DFT results

When Cu11Mg4O15 (Pm, No. 6) is calculated with r²SCAN, the energy offset ΔE to the next same-spin valence band is 0.03 eV. We ran r²SCAN on Hf3Ti2Bi4 (C2/m) and found that its formation energy from the elements is -0.2 eV per atom. We ran r²SCAN on a (11-1)-oriented Na4P4O8N4H4·2H2O surface (C2/c, No. 15) (terminated by H (out of PONH3), with OH (out of NaO2NH2), H (out of NaO2H), O, NaO2 (out of NaO2H), NaONH (out of NaO2NH2), PH, Na, PONH2 (out of PONH3) and NaPO beneath) and found that its perpendicular relaxation of the outermost hydrogen atoms away from the slab's central plane is 0.20 Å. We ran r2SCAN+rVV10 on Mg3PN (Pm-3m, No. 221) and found that its modulus of rigidity is 87 GPa and its elastic modulus (E) is 203 GPa.